{"formula": "Sn2Si3Ge3", "sg": "Cm", "xc": "r²SCAN", "average nearest-neighbor distance around Si (CN = 4) [Å]": 2.482, "average nearest-neighbor distance around Ge (CN = 4) [Å]": 2.490}